With RPBE, we obtain for the (110) surface of ZnSnSb2 (space group I-42d) (remark: on (110), C next to Sn, O to Sb) a RPBE activation energy for CO₂ dissociation from the gas phase of 1.89 eV.